Calculated properties

According to DFT-PBEsol, SrPt2GaAl [I-4m2] has a near-Fermi-level density of states (DOS, window half-width ≈ 0.2 eV) of 0.463 states/eV per atom, a GH of 27.19 GPa, a Hill Young's modulus EH of 74.99 GPa, an elastic modulus C11 of 125.2 GPa, an elastic modulus C12 of 83.61 GPa and an elastic modulus C13 of 93.50 GPa.
According to DFT (r2SCAN), tetragonal ZrTa5Nb4 [#123] has a near-Fermi-level density of states (DOS, window half-width ≈ 0.2 eV) of 1.350 states/eV per atom.